Calculations on tetragonal Al3 Cu4 Hf1 in No. 123 with DFT (PBEsol) yield a cell volume (8 atoms) of 110.1 Å³.
Calculations on B2 SnTe with optPBE-vdW yield a cell volume (Z = 1) of 60.84 Å³.
Calculations on monoclinic As3 Bi4 S1 in No. 6 with r²SCAN+rVV10 yield a cell volume of 215.9 Å³, a number of formula units Z of 1 and a volume per atom of 26.99 Å³.
Calculations on trigonal Li2 Pb1 Se2 in No. 164 with PET-OMAD-S (machine-learned potential) yield a cell volume of 111.6 Å³ and a number of atoms in the cell of 5.
With DFT (PBE), we obtain for rhombohedral F3 O4 P1 Sn3 in No. 146 a cell volume (hexagonal axes, Z = 3) of 621.2 Å³.
With r²SCAN+rVV10, we obtain for orthorhombic Bi4 Th1 Y3 in No. 65 a cell volume (16 atoms) of 508.8 Å³.
Calculations on trigonal Hf1 Re1 S2 Te2 in No. 156 with DFT-LDA yield a cell volume (6 atoms) of 132.9 Å³.
With PET-OMAD-S (machine-learned potential), we obtain for orthorhombic As1 Ga1 In2 P2 in No. 44 a cell volume of 293.2 Å³, a number of formula units Z of 2 and a volume per atom of 24.43 Å³.
With HSE06 hybrid DFT, we obtain for cubic Bi1 Te1 in No. 225 a cell volume (8 atoms) of 264.8 Å³ and a volume per atom of 33.10 Å³.
With r2SCAN meta-GGA, we obtain for tetragonal Ag3 O4 U1 in No. 139 a cell volume of 234.8 Å³ and a number of formula units Z of 2.
With HSE06 hybrid DFT, we obtain for tetragonal Al2 Fe1 Hg1 Rh4 in No. 123 a cell volume (8 atoms) of 113.3 Å³ and a volume per atom of 14.16 Å³.
Calculations on orthorhombic Cd1 Pb1 S4 Sn2 in No. 74 with r2SCAN meta-GGA yield a cell volume (Z = 4) of 769.8 Å³ and a volume per atom of 24.06 Å³.
Calculations on monoclinic Ag1 Cs2 Cu2 Fe2 Se8 Ta1 in No. 3 with r2SCAN meta-GGA yield a cell volume (16 atoms) of 497.9 Å³.
With r²SCAN+rVV10, we obtain for 2H-WSSe a cell volume (6 atoms) of 115.7 Å³ and a volume per atom of 19.28 Å³.
With HSE06 hybrid DFT, we obtain for monoclinic La1 O3 Y1 in No. 5 a cell volume (Z = 16) of 1321 Å³.
With BLYP, we obtain for orthorhombic S1 Zn1 in No. 44 a cell volume of 86.38 Å³ and a number of atoms in the cell of 4.
Calculations on tetragonal Cr1 H5 Rb2 in No. 123 with HSE06 hybrid DFT (remark: not the ground state) yield a cell volume (8 atoms) of 145.5 Å³.
Calculations on Au4Zn3Cd in R-3m with DFT (PBEsol) yield a cell volume (hexagonal axes) of 391.7 Å³ and a number of formula units Z of 3.
Calculations on V3Al in P4/mmm with HSE06 hybrid DFT yield a cell volume (Z = 1) of 54.33 Å³.
Calculations on trigonal Ga1 N2 Sb1 in No. 156 with SCAN yield a cell volume (4 atoms) of 65.14 Å³.
Calculations on tetragonal F4 Mg1 Sr1 in No. 123 with DFT (PBE) yield a cell volume (Z = 1) of 81.20 Å³.
Calculations on hexagonal La1 Y1 in No. 187 with DFT (PBEsol) yield a cell volume of 65.73 Å³, a number of atoms in the cell of 2 and a volume per atom of 32.86 Å³.
Calculations on cubic In1 Mg1 Ni1 Rh1 in No. 216 with r2SCAN meta-GGA yield a cell volume of 240.9 Å³ and a number of formula units Z of 4.
With DFT (PBEsol), we obtain for delafossite CuYO₂ in No. 166 a cell volume (hexagonal axes) of 180.8 Å³ and a number of formula units Z of 3.
Calculations on GeSi2 in Imm2 with PET-OMAD-S (machine-learned potential) yield a cell volume (12 atoms) of 249.5 Å³.
With r2SCAN meta-GGA, we obtain for La6UO12 in R-3 a cell volume (hexagonal axes, 57 atoms) of 950.2 Å³.
With r²SCAN+U, we obtain for tetragonal Li1 O4 Ti1 V1 in No. 95 a cell volume of 292.6 Å³ and a number of atoms in the cell of 28.
With r2SCAN meta-GGA, we obtain for trigonal Al3 As1 Ga3 Sb5 in No. 156 a cell volume of 336.4 Å³ and a number of formula units Z of 1.
Calculations on Mg4YPt2 in P42/mnm with PET-OMAD-S (machine-learned potential) yield a cell volume of 276.6 Å³ and a number of atoms in the cell of 14.
Calculations on Mg3Ir in P63/mmc with DFT (PBE) yield a cell volume (Z = 2) of 150.5 Å³.
Calculations on NaSrInWO6 in F-43m with HSE06 hybrid DFT yield a cell volume (Z = 4) of 519.2 Å³ and a volume per atom of 12.98 Å³.
Calculations on orthorhombic Ir1 Sc1 Y1 in No. 62 with DFT (PBEsol) yield a cell volume of 254.9 Å³ and a number of formula units Z of 4.